Computed values

Compound & Symmetry & Theory & Result \\
\hline
cubic Zn$_{6}$InO$_{8}$ (zinc indium oxide) & No. 225 & DFT (PBEsol) & conventional cell volume 838.5 Å³; number of atoms in the cell 60 \\
tetragonal ZnS (zinc sulfide) & No. 136 & BEEF-vdW & unit cell volume (Z = 4) 172.5 Å³ \\
rhombohedral Sn$_{2}$S$_{3}$ (tin sulfide) & No. 148 & rev-vdW-DF2 & volume of the conventional unit cell (hexagonal axes) 750.2 Å³; number of formula units Z 6 \\
monoclinic PbCuPdF$_{6}$ (lead copper palladium fluoride) & No. 5 & r²SCAN+U & unit cell volume 284.6 Å³; number of formula units Z 2 \\
Ag9Zn2 & C2/m & DFT (PBEsol) & volume of the unit cell (Z = 2) 355.8 Å³; volume per atom 16.17 Å³ \\
chalcopyrite AgFeSe$_{2}$ & - & r²SCANh & unit-cell volume 388.0 Å³; number of atoms in the cell 16; volume per atom 24.25 Å³ \\
tetragonal Ti-In compound Ti$_{3}$In & No. 139 & r2SCAN meta-GGA & conventional cell volume 144.2 Å³; number of formula units Z 2; volume per atom 18.03 Å³ \\
trigonal Ta$_{2}$Nb$_{3}$VN$_{6}$ (tantalum niobium vanadium nitride) & No. 143 & SCAN & volume of the unit cell 132.2 Å³; number of atoms in the cell 12 \\
monoclinic MgPbSn$_{2}$Te$_{4}$ (magnesium lead tin telluride) & No. 10 & PET-OMAD-S (machine-learned potential) & conventional cell volume 243.9 Å³; number of formula units Z 1; volume per atom 30.48 Å³ \\
Ti2TaC3 & Immm & rMS-RPBEl & unit cell volume 126.5 Å³; number of formula units Z 2 \\
cubic Ac$_{3}$AlN (actinium aluminum nitride) & No. 221 & r2SCAN meta-GGA & cell volume 150.6 Å³; number of formula units Z 1; volume per atom 30.12 Å³ \\
orthorhombic ScPd$_{2}$Sb (scandium palladium antimonide) & No. 71 & HSE06 hybrid DFT & cell volume 141.0 Å³; number of atoms in the cell 8 \\
HgGeSe & Pmn21 & DFT (PBEsol) & conventional cell volume 148.4 Å³; number of atoms in the cell 6 \\
monoclinic SrZn$_{2}$AlSi (strontium zinc aluminum silicide) & No. 5 & r2SCAN meta-GGA & unit cell volume 195.3 Å³; number of atoms in the cell 10 \\
defect chalcopyrite Al$_{2}$Te$_{4}$Zn & - & HSE06 hybrid DFT & cell volume (Z = 2) 435.3 Å³ \\
ScMo2N3 & P-1 & r2SCAN meta-GGA & unit-cell volume 196.9 Å³; number of formula units Z 3 \\
cubic AcAlGeO$_{6}$Sr & No. 216 & HSE06 hybrid DFT & volume of the conventional unit cell 448.8 Å³; number of atoms in the cell 40; volume per atom 11.22 Å³ \\
orthorhombic Mn$_{2}$SSe$_{3}$Sn & No. 38 & r2SCAN meta-GGA & cell volume (Z = 2) 310.7 Å³; volume per atom 22.19 Å³ \\
orthorhombic Ti-Ta-Mo compound Ti$_{2}$TaMo$_{3}$ & No. 65 & HSE06 hybrid DFT & cell volume V (12 atoms) 190.9 Å³; volume per atom 15.91 Å³ \\
ScAlBN3 & P3m1 & PET-OMAD-S (machine-learned potential) & unit cell volume (Z = 1) 60.76 Å³; volume per atom 10.13 Å³ \\
GaP (gallium phosphide) & - & r²SCAN+rVV10 & cell volume V (Z = 4) 160.9 Å³ \\
orthorhombic AsNi$_{2}$PYb & No. 42 & HSE06 hybrid DFT & volume of the unit cell 298.9 Å³; number of atoms in the cell 20; volume per atom 14.94 Å³ \\
orthorhombic Re-Ni compound ReNi$_{2}$ & No. 63 & r²SCAN-L & unit-cell volume (12 atoms) 143.6 Å³; volume per atom 11.96 Å³ \\
tetragonal Ag-Cu compound Ag$_{4}$Cu & No. 129 & r2SCAN meta-GGA & unit cell volume (Z = 2) 161.5 Å³; volume per atom 16.15 Å³ \\